Computed values

compound; symmetry; theory; cell volume [Å³]; number of formula units Z
hexagonal Ti₂GeN; P6₃/mmc; r²SCAN; 101.9; 2